monocalcium phosphate (CaH4P2O8) (#2) by the Bethe-Salpeter equation for an X-ray absorption spectrum (on r2SCAN's bands) (remark: at one of P's 2 sites) -> σ_abs at the first P K-edge XAS peak (BSE) 1.03 Mb